* Sc3Pt2Si3 in Cmcm, orthorhombic: DFT (r2SCAN) number of electrons in occupied 3d states per Sc atom 1.8, centroid of the occupied Sc 3d PDOS (EF = 0) -2.40 eV, number of electrons in occupied 5d states per Pt atom 9.0, centroid of the occupied Pt 5d PDOS (EF = 0) -4.50 eV, number of electrons in occupied 3p states per Si atom 3.2, centroid of the occupied Si 3p PDOS (EF = 0) -3.66 eV
* Ba2Ir3O9 in I23, cubic, neutral O vacancy, 12d site (0.36, 0, 0), O-rich conditions: DFT (r2SCAN) defect formation energy without geometry optimisation 3.39 eV, total magnetic moment change ΔM 0.0 μ_B
* Am2O2Br in C2/m, monoclinic: DFT (r2SCAN) magnetic moment 2.60 Bohr magnetons per atom
* Ba2CaF6 (001) surface in Immm, orthorhombic, terminated by Ba over 2 F, from the bulk band edges: DFT (r2SCAN) surface electron affinity (EA) -0.87 eV
* KHSe3 in P-1, triclinic: r²SCAN+rVV10 K-site Vzz 1.64 ×10²¹ V/m², potassium electric field gradient (EFG) asymmetry parameter 0.29, magnitude of e²qQ/h at the K site 2.39 MHz, K NQR frequency ν_NQR (highest line) 1.21 MHz, H-site Vzz 1.60 ×10²¹ V/m², hydrogen electric field gradient (EFG) asymmetry parameter 0.11
* ScRuPtAl in F-43m: DFT (r2SCAN) mean Sc Bader volume 9.0 Å³, mean Ru Bader volume 20.6 Å³, mean Pt Bader volume 24.3 Å³, mean Al Bader volume 6.4 Å³
* Fe2MnAl in I4mm, tetragonal, Al 2p, reference: aluminium, in space group 225: DFT (r2SCAN) electron binding energy with the Fermi level taken as zero 71.84 eV, binding energy shift ΔEB -0.86 eV, core-level binding energy shift due to initial-state effects -1.13 eV, screening contribution to ΔEB 0.27 eV
* PuPt in Pm-3m: DFT (r2SCAN) magnetic moment 2.77 Bohr magnetons per atom; vs lab value: PuPt (CrB type, Cmcm): saturation moment per atom = 0.1 μB (approximate, magnetization)
* BaBi2Sc2O7 in R32, rhombohedral: hybrid DFT (HSE06) theoretical direct band gap 5.021 eV
* Sr2MgSbAs in Cmc21: r²SCAN+rVV10 elastic constant C11 86.3 GPa, elastic constant C12 26.3 GPa, elastic constant C13 28.0 GPa, elastic constant C22 65.6 GPa, elastic constant C23 22.8 GPa, elastic constant C33 63.5 GPa
* Ni2PtSe6 in C2/m, monoclinic: r²SCAN+rVV10 Ni-site Vzz 0.57 ×10²¹ V/m², nickel electric field gradient (EFG) asymmetry parameter 0.98, magnitude of e²qQ/h at the Ni site 2.22 MHz, Ni NQR frequency ν_NQR (highest line) 1.28 MHz
* AsTeSe4 in C2/m, monoclinic: r²SCAN+rVV10 E_exf 21.8 meV/Å^2, exfoliation energy per unit area without the van der Waals term 6.62 meV/Å^2
* In2TeSe2 in I4_1md, tetragonal, holes in the valence band: r²SCAN + SOC Seebeck coefficient (1e+18 cm⁻³ doping, 300 K) 445 μV/K, Seebeck coefficient (1e+19 cm⁻³ doping, 300 K) 255 μV/K, Seebeck coefficient (1e+20 cm⁻³ doping, 300 K) 113 μV/K, Seebeck coefficient (1e+21 cm⁻³ doping, 300 K) 68 μV/K
* Ca5Sn2As6 in Pbam, orthorhombic: r²SCAN+rVV10 shear modulus G 20.7 GPa, elastic modulus (E) 54.6 GPa, Poisson ratio 0.32, calculated density 4.46 g/cm^3, bulk modulus of elasticity 50.2 GPa, universal anisotropic index 4.1
* La2RhZn in P2/m, monoclinic: DFT (r2SCAN) lightness in the CIE L*a*b* color space 79, a* -3, b* 3, CIELAB chroma C* 4
* MgZnSiO4 in Pnma: DFT (r2SCAN) electronic part of the relative permittivity at the r²SCAN level 3.04